Compound & Space group & Theory & Mass density [g/cm^3] & Energy relative to competing phases [meV per atom] & Cohesive energy [eV per atom] & N(EF) [per eV per atom] \\
\hline
CsNi4As2 & No. 65 & r2SCAN meta-GGA & 6.63 & 59 & 3.86 & 0.53 \\